DFT results

DFT (PBEsol) run on CsNaCdTe2 in I-4m2 (remark: doubtful) finished: mean electronic relative permittivity = 6.296, long-wavelength refractive index (mean over directions) = 2.509